α-yttrium
functional: r2SCAN
Y 4d PDOS at E_F (states/eV/Y atom): 0.75